Within r2SCAN with spin–orbit coupling, ScMn2GeC in Cmcm is found to have a magnetic anisotropy constant of 0.97 MJ/m³ and a magnetic anisotropy energy of 0.21 meV per magnetic atom.
Within r2SCAN with spin–orbit coupling, Sc3Co8In in P3m1 is found to have a magnetic anisotropy constant of 1.00 MJ/m³, a magnetic anisotropy energy of 0.13 meV per magnetic atom, a magnetic anisotropy field of 3.2 T, a magnetic hardness parameter of 1.43, a bound on the energy product of 122 kJ/m³ and a spin magnetisation of 0.78 T.
Within r2SCAN with spin–orbit coupling, V5Al2 in C2/m is found to have a magnetic anisotropy constant of 0.063 MJ/m³ and a magnetic anisotropy energy of 0.0097 meV per magnetic atom.
TiCr in P21/m was studied in r2SCAN with spin–orbit coupling, where its magnetic anisotropy constant equals 0.074 MJ/m³ and its magnetic anisotropy energy equals 0.014 meV per magnetic atom.
Within r2SCAN with spin–orbit coupling, NbCoIr in P63/mmc is found to have a magnetic anisotropy constant of 1.98 MJ/m³ and a magnetic anisotropy energy of 0.52 meV per magnetic atom.
Within r2SCAN with spin–orbit coupling, VRh4Zn2Sn in P4/mmm is found to have a magnetic anisotropy constant of -0.45 MJ/m³ and a magnetic anisotropy energy of -0.32 meV per magnetic atom.
Within r2SCAN with spin–orbit coupling, VMn5Ga2 in I4/mmm is found to have a magnetic anisotropy constant of 0.34 MJ/m³, a magnetic anisotropy energy of 0.041 meV per magnetic atom, a magnetic hardness parameter of 0.80, a bound on the energy product of 132 kJ/m³ and a spin magnetisation of 0.81 T.
Cr2NiPt6 in Fmmm was studied in r2SCAN with spin–orbit coupling, where its magnetic anisotropy constant equals 0.61 MJ/m³.
Mg2Al3MoS8 in R-3m was studied in r2SCAN with spin–orbit coupling, where its magnetic anisotropy constant equals -0.14 MJ/m³ and its magnetic anisotropy energy equals -0.24 meV per magnetic atom.
Within r2SCAN with spin–orbit coupling, LaMnF5 in C2/c is found to have a magnetic anisotropy constant of 0.019 MJ/m³ and a magnetic anisotropy energy of 0.015 meV per magnetic atom.
Within r2SCAN with spin–orbit coupling, Rb2F13 in P-1 is found to have a magnetic anisotropy constant of 0.011 MJ/m³ and a magnetic anisotropy energy of 0.0080 meV per magnetic atom.
Within r2SCAN with spin–orbit coupling, Y3FeAl3Ge2 in P-62m is found to have a magnetic anisotropy constant of -0.040 MJ/m³ and a magnetic anisotropy energy of -0.044 meV per magnetic atom.
Mn2PtAuSb2 in R3m was studied in r2SCAN with spin–orbit coupling, where its magnetic anisotropy constant equals 0.15 MJ/m³, its magnetic anisotropy energy equals 0.058 meV per magnetic atom and its spin magnetisation equals 0.84 T.
ScZrFeIr in F-43m was studied in r2SCAN with spin–orbit coupling, where its magnetic anisotropy constant equals -10.7 MJ/m³.
TlVCl3 in P63/mmc was studied in r2SCAN with spin–orbit coupling, where its magnetic anisotropy constant equals -0.083 MJ/m³ and its magnetic anisotropy energy equals -0.063 meV per magnetic atom.
Within r2SCAN with spin–orbit coupling, Mg2ScCr3Se8 in R-3m is found to have a magnetic anisotropy constant of -0.035 MJ/m³ and a magnetic anisotropy energy of -0.023 meV per magnetic atom.
Ni5Rh2Pt2 in C2/m was studied in r2SCAN with spin–orbit coupling, where its magnetic anisotropy constant equals 0.22 MJ/m³, its magnetic anisotropy energy equals 0.022 meV per magnetic atom and its spin magnetisation equals 0.74 T.
ZrTa3Fe8 in R3m was studied in r2SCAN with spin–orbit coupling, where its magnetic anisotropy constant equals -0.80 MJ/m³, its magnetic anisotropy energy equals -0.10 meV per magnetic atom and its spin magnetisation equals 1.12 T.
Within r2SCAN with spin–orbit coupling, MgCr2V2S8 in Imm2 is found to have a magnetic anisotropy constant of 0.049 MJ/m³, a magnetic anisotropy energy of 0.019 meV per magnetic atom and a spin magnetisation of 0.38 T.
Within r2SCAN with spin–orbit coupling, Ni8PdPt6 in C2/m is found to have a magnetic anisotropy constant of 3.89 MJ/m³, a magnetic anisotropy energy of 0.59 meV per magnetic atom, a magnetic anisotropy field of 17 T, a magnetic hardness parameter of 3.89, a bound on the energy product of 64 kJ/m³ and a spin magnetisation of 0.57 T.
Ti2CrPd in P4/mmm was studied in r2SCAN with spin–orbit coupling, where its magnetic anisotropy constant equals -0.10 MJ/m³, its magnetic anisotropy energy equals -0.037 meV per magnetic atom and its spin magnetisation equals 0.05 T.
Within r2SCAN with spin–orbit coupling, Fe7ZnAl4 in P-3m1 is found to have a magnetic anisotropy constant of 0.49 MJ/m³, a magnetic anisotropy energy of 0.066 meV per magnetic atom, a magnetic anisotropy field of 0.96 T, a magnetic hardness parameter of 0.61, a bound on the energy product of 332 kJ/m³ and a spin magnetisation of 1.29 T.
Within r2SCAN with spin–orbit coupling, FeCo2Al4 in I4/mmm is found to have a magnetic anisotropy constant of 0.39 MJ/m³ and a magnetic anisotropy energy of 0.073 meV per magnetic atom.
Within r2SCAN with spin–orbit coupling, Sc2MnZn3 in P63/mmc is found to have a magnetic anisotropy constant of 0.19 MJ/m³, a magnetic anisotropy energy of 0.12 meV per magnetic atom, a magnetic anisotropy field of 1.4 T, a magnetic hardness parameter of 1.44, a bound on the energy product of 23 kJ/m³ and a spin magnetisation of 0.34 T.
Within r2SCAN with spin–orbit coupling, cubic manganese hexafluorozirconate in Fm-3m is found to have a magnetic anisotropy constant of -0.057 MJ/m³ and a magnetic anisotropy energy of -0.050 meV per magnetic atom.
MnSnRuO6 in P42nm was studied in r2SCAN with spin–orbit coupling, where its magnetic anisotropy constant equals 3.24 MJ/m³ and its spin magnetisation equals 0.12 T.
Mn2Rh3Si in Cmmm was studied in r2SCAN with spin–orbit coupling, where its magnetic anisotropy constant equals 0.25 MJ/m³, its magnetic hardness parameter equals 0.42, its bound on the energy product equals 329 kJ/m³ and its spin magnetisation equals 1.34 T.
Na2Mn2SnS6 in C2/m was studied in r2SCAN with spin–orbit coupling, where its magnetic anisotropy constant equals 0.62 MJ/m³ and its magnetic anisotropy energy equals 0.45 meV per magnetic atom.
Within r2SCAN with spin–orbit coupling, Ti2MnFe in P4/mmm is found to have a magnetic anisotropy constant of 0.26 MJ/m³, a magnetic anisotropy energy of 0.045 meV per magnetic atom, a magnetic hardness parameter of 1.70, a bound on the energy product of 23 kJ/m³ and a spin magnetisation of 0.34 T.
Fe5Pt4Au in P4/mmm was studied in r2SCAN with spin–orbit coupling, where its magnetic anisotropy constant equals 6.33 MJ/m³, its magnetic anisotropy energy equals 1.1 meV per magnetic atom, its magnetic anisotropy field equals 11 T, its magnetic hardness parameter equals 1.96, its bound on the energy product equals 412 kJ/m³ and its spin magnetisation equals 1.44 T.
TiV2Sb in P42/mmc was studied in r2SCAN with spin–orbit coupling, where its magnetic anisotropy constant equals 0.13 MJ/m³ and its magnetic anisotropy energy equals 0.026 meV per magnetic atom.
Within r2SCAN with spin–orbit coupling, Mn2FeAl in Pmm2 is found to have a magnetic anisotropy constant of 1.00 MJ/m³ and a magnetic anisotropy energy of 0.11 meV per magnetic atom.